[r2SCAN+U+rVV10] CsCu2MoBr8 in C2/m: energy above hull = 105 meV/atom, states at Fermi level = 0.25 per eV per atom, unenhanced Sommerfeld coefficient = 7.1 mJ/(mol K²), density = 4.41 g/cm³
[r2SCAN, quasi-harmonic to first order, at constant pressure, with the electrons' part, if any] tetragonal TaZrN in P4/nmm: heat capacity at constant pressure at 300 K by r2SCAN = 65.1 J/(mol K)